- A15 Nb3Os [Pm-3n]: r2SCAN reflectance at a wavelength of 450 nm 64 %, reflectance at a wavelength of 550 nm 64 %, reflectance at a wavelength of 633 nm 62 %, reflectance at a wavelength of 650 nm 62 %
- Sc3PtC [Pm-3m]: r2SCAN reflectance at a wavelength of 450 nm 42 %, reflectance at a wavelength of 550 nm 43 %, reflectance at a wavelength of 633 nm 45 %, reflectance at a wavelength of 650 nm 46 %
- tetragonal Sr4GaAs4 [P4_2/nmc]: r2SCAN+rVV10 reflectance at a wavelength of 450 nm 29 %, reflectance at a wavelength of 550 nm 26 %, reflectance at a wavelength of 633 nm 24 %, reflectance at a wavelength of 650 nm 23 %
- Zr6RhSe2 [P-62m]: r2SCAN reflectance at a wavelength of 450 nm 56 %, reflectance at a wavelength of 550 nm 59 %, reflectance at a wavelength of 633 nm 60 %, reflectance at a wavelength of 650 nm 60 %